First-principles data

SrPd₂SnP (I4mm, tetragonal), (001) plane strained biaxially by -2.4% by PBEsol+DMFT => electronic heat capacity coefficient γ 4.395 mJ/(mol K²)
CoRhAs₂ (P2₁/m, monoclinic) by PBEsol+DMFT => electronic heat capacity coefficient γ 8.140 mJ/(mol K²)